First-principles data

Formula; Space group; Functional; Result
LaAu2Si2; I4/mmm; GGA-PBEsol; "conventional cell volume 190.4 Å³; number of atoms in the cell 10; volume per atom 19.04 Å³"
ordered Ca₀.₅Ba₀.₅SnO₃; P4/mmm, no. 123; MACE-MPA-0 (machine-learned potential); "conventional cell volume 140.4 Å³; number of atoms in the cell 10"
MgB₂GeN₄; I-42m, no. 121; SG4; conventional cell volume (Z = 2) 134.3 Å³
NbNi₂Si₃; P-4m2, no. 115; HSE; "conventional cell volume 84.23 Å³; number of formula units Z 1; volume per atom 14.04 Å³"
BeSO₄·4H₂O; I-4c2, no. 120; r2SCAN+rVV10; conventional cell volume (72 atoms) 669.6 Å³
VAu; Pmma, no. 51; HSE; "conventional cell volume 60.19 Å³; number of atoms in the cell 4"
silicon phosphide; R-3m, no. 166; HSE06+D3(BJ); conventional cell volume (hexagonal axes, Z = 6) 229.2 Å³
Hf₂PtNiSi₂; R3m, no. 160; HSE; conventional cell volume (hexagonal axes, 18 atoms) 311.2 Å³